rev-vdW-DF2 gives Cd2FeO3Cl (space group P4/nmm) a volume of the conventional unit cell of 196.3 Å³ and a number of formula units Z of 2.
SevenNet-0 (machine-learned potential) predicts that rhombohedral magnesium fluosilicate (MgSiF₆) (space group R-3, rhombohedral) has a cell volume (hexagonal axes) of 286.4 Å³ and a number of atoms in the cell of 24.
DFT (r2SCAN) gives MoRuGe (space group F-43m) a cell volume V of 200.3 Å³ and a number of atoms in the cell of 12.
DFT (r2SCAN) predicts that Nb2B (space group Pnnm) has a volume of the unit cell of 89.69 Å³ and a number of atoms in the cell of 6.
r2SCAN+U predicts that Sr3Fe2IrO9 (space group P-3m1) has a cell volume V of 184.0 Å³ and a number of atoms in the cell of 15.
r2SCAN+rVV10 predicts that tetragonal Cd₄CoPo₅ (space group I-4, tetragonal) has a volume of the unit cell (Z = 2) of 714.4 Å³ and a volume per atom of 35.72 Å³.
DFT-PBEsol predicts that FeCoNi (space group Imm2) has a conventional cell volume of 64.07 Å³, a number of atoms in the cell of 6 and a volume per atom of 10.68 Å³.
hybrid DFT (HSE06) predicts that GdV2O4 (space group Pnma) has a conventional cell volume (Z = 4) of 308.3 Å³.